With DFT-r2SCAN, we obtain for TaFeRuAl (space group F-43m) a unit-cell volume of 218.6 Å³ and a number of atoms in the cell of 16.
Calculations on HgF2·H2O (space group P21) with r2SCAN+rVV10 yield a volume of the unit cell (24 atoms) of 248.2 Å³.
With r2SCAN-L, we obtain for BaCuTeF (space group P4/nmm) a unit cell volume (Z = 2) of 184.2 Å³.
With MACE-MPA-0 (machine-learned potential), we obtain for Pt4Cu5Al (space group P-1) a cell volume V of 136.4 Å³, a number of formula units Z of 1 and a volume per atom of 13.64 Å³.
Calculations on zinc-blende AlP (space group F-43m) with PET-MAD-S 1.6 (machine-learned potential) yield a unit cell volume of 164.2 Å³ and a number of atoms in the cell of 8.
With r2SCAN+rVV10, we obtain for BaSr3CdZn3Sn19 (space group R3m) a unit cell volume (hexagonal axes, 81 atoms) of 2477 Å³.
Calculations on Fe2MnNi2 (space group I4mm) with DFT-PBEsol (remark: doubtful) yield a cell volume (10 atoms) of 105.6 Å³.
Calculations on K2NiVF7 (space group Imma) with PBE+U yield a cell volume V of 662.2 Å³, a number of formula units Z of 4 and a volume per atom of 15.05 Å³.
Calculations on Ga2Al2N3P (space group Cm) with SOGGA yield a conventional cell volume of 207.1 Å³ and a number of formula units Z of 2.
Calculations on TlAlPAs (space group P3m1) with DFT-r2SCAN yield a unit-cell volume of 99.90 Å³ and a number of formula units Z of 1.
Calculations on Fe4Co3B2 (space group P4/mmm) with DFT-r2SCAN yield a unit cell volume (Z = 2) of 177.8 Å³.
With PW91, we obtain for zinc-blende ZnSe a conventional cell volume of 187.0 Å³, a number of formula units Z of 4 and a volume per atom of 23.37 Å³.